First-principles data

| Compound | Symmetry | Functional | Remark | Result |
|---|---|---|---|---|
| orthorhombic Ce3SiCl2 | Immm, #71 | r2SCAN meta-GGA | - | cell volume V 309.0 Å³; number of atoms in the cell 12 |
| triclinic Mg3Mn2N4 | P1, #1 | r2SCAN meta-GGA | - | unit cell volume (Z = 2) 187.6 Å³ |
| orthorhombic NbRuCo2 | Pmm2, #25 | PET-OMat-S (machine-learned potential) | - | unit cell volume 156.9 Å³; number of formula units Z 3; volume per atom 13.07 Å³ |
| tetragonal FeGa3 (iron trigallide) | P42/mnm, #136 | r2SCAN meta-GGA | - | volume of the conventional unit cell 248.5 Å³; number of formula units Z 4; volume per atom 15.53 Å³ |
| tetragonal Mn2GaAlIn2 | P4mm, #99 | MACE-MPA-0 (machine-learned potential) | not the ground state | volume of the conventional unit cell 108.2 Å³; number of atoms in the cell 6 |
| rhombohedral Pb3MgZnTe5 | R3m, #160 | rev-vdW-DF2 | - | volume of the unit cell (hexagonal axes, Z = 3) 952.9 Å³; volume per atom 31.76 Å³ |
| hexagonal Cd3Y2In3 | P-6m2, #187 | PW91 | - | unit cell volume 219.7 Å³; number of atoms in the cell 8 |
| trigonal NaCr(SeO3)2 | P3, #143 | r²SCAN+U | - | volume of the conventional unit cell 415.8 Å³; number of formula units Z 3 |
| Ba2FeWO6 double perovskite | Fm-3m, #225 | r2SCAN meta-GGA | - | volume of the unit cell 530.0 Å³; number of atoms in the cell 40 |
| monoclinic ScTaO4 (scandium tantalate) | P21/c, #14 | vdW-DF3-opt1 | - | cell volume V (12 atoms) 141.4 Å³; volume per atom 11.78 Å³ |
| orthorhombic Mg2Au2Zn | Immm, #71 | r2SCAN meta-GGA | - | unit cell volume 184.9 Å³; number of atoms in the cell 10 |
| MoRuSi | P-62m | DFT (PBE) | - | cell volume V 127.8 Å³; number of atoms in the cell 9 |